{"compound": "cubic In₄Rh₃Ru", "space_group": "Im-3m, #229", "method": "r²SCAN+rVV10", "volume of the unit cell (Z = 2) [Å³]": 259.4}
{"compound": "cubic Ni₈O₇", "space_group": "Fm-3m, #225", "method": "DFT (r2SCAN)", "conventional cell volume [Å³]": 559.8, "number of formula units Z": 4}
{"compound": "orthorhombic VTlLiCsO₄", "space_group": "Cmc2₁, #36", "method": "r²SCAN+rVV10", "unit cell volume [Å³]": 563.5, "number of atoms in the cell": 32}
{"compound": "cubic In₃Sc", "space_group": "Fm-3m, #225", "method": "SevenNet-0 (machine-learned potential)", "cell volume (16 atoms) [Å³]": 387.6}
{"compound": "Sn2SeS", "space_group": "Pmn21", "method": "r²SCAN+rVV10", "volume of the unit cell [Å³]": 207.2, "number of atoms in the cell": 8}
{"compound": "Ag3Ga3S3Te2Se", "space_group": "P31m", "method": "rVV10", "cell volume V (12 atoms) [Å³]": 296.9, "volume per atom [Å³]": 24.75}
{"compound": "orthorhombic Li₄K₂SbAs", "space_group": "Pmm2, #25", "method": "hybrid DFT (HSE06)", "unit cell volume (8 atoms) [Å³]": 203.1}
{"compound": "orthorhombic NaOH", "space_group": "Cmcm, #63", "method": "DFT (r2SCAN)", "volume of the conventional unit cell (Z = 4) [Å³]": 113.4}
{"compound": "triclinic AlGa₃In₂As₆", "space_group": "P1, #1", "method": "r²SCAN+rVV10", "unit cell volume (Z = 1) [Å³]": 290.9}
{"compound": "RhSi2", "space_group": "I4/mcm", "method": "vdW-DF3-opt1", "cell volume V [Å³]": 169.7, "number of atoms in the cell": 12}
{"compound": "rhombohedral ZnPd₂RuSc₄", "space_group": "R-3m, #166", "method": "MACE-MPA-0 (machine-learned potential)", "unit cell volume (hexagonal axes) [Å³]": 427.5, "number of atoms in the cell": 24, "volume per atom [Å³]": 17.81}
{"compound": "trigonal ZrSi₄C₅", "space_group": "P3m1, #156", "method": "DFT-PBEsol", "unit cell volume (10 atoms) [Å³]": 114.2}